## Sc3MgAl12 in P4/mmm
r2SCAN results
plasma frequency: 5.28 eV
rms Fermi velocity: 7.45 ×10⁵ m/s
resistivity times mean free path: 14.3 ×10⁻¹⁶ Ω m²
lowest plasma frequency: 4.54 eV
highest plasma frequency: 5.61 eV
resistivity times mean free path along best axis: 12.9 ×10⁻¹⁶ Ω m²

## C4H9NO4Se in Pc, (001) in-plane biaxial strain of +1.6%
HSE06+D3(BJ) results
remark: doubtful: the cell may not be fully relaxed
mean electron mass: 2.17 electron masses

## Y3Cu6Sn5 in Immm
r2SCAN results
interband ε2 (3 eV): 16
interband ε2 (5 eV): 9.1

## US2I2 in C2/m
r2SCAN+rVV10 results
band centre from the valence band top (filled shells, I 5p): -2.18 eV

## BaPd3Sb2 in C2/m
r2SCAN results
states at the Fermi level per eV per atom of its element (Ba 5d): 0.39
states at the Fermi level per eV per atom of its element (Pd 4d): 0.31
states at the Fermi level per eV per atom of its element (Sb 5s): 0.031
states at the Fermi level per eV per atom of its element (Sb 5p): 0.52

## Fe2WGa in Fm-3m
r2SCAN results
net moment: 0.00 μB per atom

## rhombohedral Bi2Te3(0001) covered by cubic ZnS(110)
r2SCAN+rVV10 results
work of separation: 0.261 J/m²
shortest distance across: 3.21 Å
interface dipole: 0.349 eV

## (110)-oriented CaAgGe2O6 surface in C2/c, O termination above Ca
r2SCAN results
surface energy: 0.63 J/m²

## inverse perovskite Sr3GeO in Pnma, S_{O} center, site fraction 1/8
PBEsol results
substitution energy: 2.36 eV

## CeSn7O16 in P21/c, temperature: 300
r2SCAN results
lattice thermal conductivity in its best direction at 300 K by the Boltzmann equation in r2SCAN: 6.94 W/(m K)
mean lattice thermal conductivity with one isotope of each element at 300 K by the Boltzmann equation in r2SCAN: 6.35 W/(m K)
share of the heat-carrying phonons' scattering that is by four-phonon collisions at 300 K by the Boltzmann equation in r2SCAN: 6.8 %
free path beyond which half of the heat is carried at 300 K by the Boltzmann equation in r2SCAN: 13.8 nm
lattice thermal conductivity along a at 300 K by the Boltzmann equation in r2SCAN: 6.19 W/(m K)
lattice thermal conductivity along b at 300 K by the Boltzmann equation in r2SCAN: 6.23 W/(m K)

## Ir2CuZn8 in Immm
r2SCAN results
states at the Fermi level per eV per atom of its element (Ir 5d): 0.47
states at the Fermi level per eV per atom of its element (Cu 3d): 0.088
states at the Fermi level per eV per atom of its element (Zn 3d): 0.010

## ordered HgSn0.5Si0.5P2 in I-4
Boltzmann equation in r2SCAN results
share of the lattice thermal conductivity that is tunnelling between modes at 300 K by the Boltzmann equation in r2SCAN: 2.84 %
ratio of the best direction's lattice thermal conductivity to the worst's at 300 K by the Boltzmann equation in r2SCAN: 1.22
lattice thermal conductivity in its worst direction at 300 K by the Boltzmann equation in r2SCAN: 1.74 W/(m K)
mean width of the phonons, as a share of their frequency, at 300 K by the Boltzmann equation in r2SCAN: 1.41 %
mean lattice thermal conductivity in r2SCAN at 300 K: 1.99 W/(m K)

## BaCdSbF in P4/nmm
r2SCAN + SOC results
remark: The undoped crystal's own electrons and holes change the coefficient by 10 μV/K or more up to 10¹⁹ per cm³ at 600 K and up to 10¹⁹ at 900 K, and the second set's often at heavier doping and lower temperature too. Those values, of which some even have their sign reversed, hang on the gap, and on giving electrons and holes the same relaxation time. r2SCAN usually makes a gap too narrow. HSE06 gives these bands a gap of 0.65 eV
undoped Seebeck coefficient (a, 300 K): -226 μV/K
undoped Seebeck coefficient (a, 600 K): -159 μV/K
undoped Seebeck coefficient (a, 900 K): -123 μV/K
undoped Seebeck coefficient (c, 300 K): -695 μV/K
undoped Seebeck coefficient (c, 600 K): -385 μV/K
undoped Seebeck coefficient (c, 900 K): -260 μV/K

## Sc5HfIn6 in Immm
r2SCAN results
field gradient Vzz (Hf): 4.80 ×10²¹ V/m²
field gradient's asymmetry (Hf): 0.34
quadrupole coupling size (Hf): 392 MHz
highest NQR line (Hf): 82.9 MHz

## TaWIrNi5 in Amm2
r2SCAN+rVV10 results
volume: 12.2 Å³ per atom

## SiTeSe in P21/c
r2SCAN+D4 results
energy of formation: -0.29 eV per atom

## TiSi2/Si(111) interface, with S segregated at the interface
r2SCAN with HSE06 band edges results
remark: this method failed its lab check
electron barrier: 0.42 eV
hole barrier: 0.70 eV

## AgBiZrS4 in Imma, hole-type charge carriers
r2SCAN + SOC results
remark: The undoped crystal's own electrons and holes change the coefficient by 10 μV/K or more up to 10¹⁸ per cm³ at 900 K, and the second set's often at heavier doping and lower temperature too. Those values hang on the gap, and on giving electrons and holes the same relaxation time. r2SCAN usually makes a gap too narrow. HSE06 gives these bands a gap of 1.32 eV
Seebeck coefficient at 900 K (doping 1e+18 per cm³): 491 μV/K
Seebeck coefficient at 900 K (doping 1e+19 per cm³): 460 μV/K
Seebeck coefficient at 900 K (doping 1e+20 per cm³): 268 μV/K
Seebeck coefficient at 900 K (doping 1e+21 per cm³): 91 μV/K

## I41md NbAs(001) on R-3m Y2C(10-14)
r2SCAN+rVV10 results
shortest distance across: 2.11 Å

## LaAg9Zn3 in C2/m
r2SCAN results
absorption of a small sphere in water (400 to 700 nm): 26 μm²/μm³
absorption of a small sphere in water (700 to 1350 nm): 2.7 μm²/μm³

## theta-Al2O3, Mg_{Al}-Mg_{Al} pair
HSE06 results
remark: shallow levels aren't counted
highest stable charge: 1 e
lowest stable charge: -2 e

## MnSc2O4 in Fd-3m
r2SCAN+U results
nearest neighbours (Mn–O): 2.09 Å
nearest neighbours (Sc–O): 2.11 Å

## TaIrCuGa in F-43m
r2SCAN results
volume: 14.6 Å³ per atom

## Nb in Im-3m
SCAN results
longitudinal speed of sound: 4.79 km/s
transverse speed of sound: 1.31 km/s
experiment: longitudinal speed of sound = 5068 m/s (293 K), transverse speed of sound = 2100 m/s (bcc)